Calculations on MnVO3 (R3c) with DFT-PBEsol yield a cell volume (hexagonal axes) of 266.6 Å³, a number of formula units Z of 6 and a volume per atom of 8.888 Å³. Calculations on Ni3Cu (Pmm2) with DFT (LDA) yield a conventional cell volume (Z = 1) of 40.94 Å³.